Simulation summary

Task: estimate the DFT (PBEsol) result for double perovskite Ba₂MnMoO₆ (remark: other calculations of this phase find no net moment).
Answer: total magnetic moment 3.41 μB per formula unit

Q: What does DFT (r2SCAN) give for Y₂Zn₂O₅ [P3̄m1, No. 164]?
A: The total magnetic moment is 0.00 μB per formula unit.

Q: What does DFT (r2SCAN) give for NaLi₂TaS₄ [I4̄2m, No. 121]?
A: The total magnetic moment is 0.00 μB per formula unit.

Task: estimate the r2SCAN+D4 result for LuSBr [Pmmn].
Answer: total magnetic moment 0.00 μB per formula unit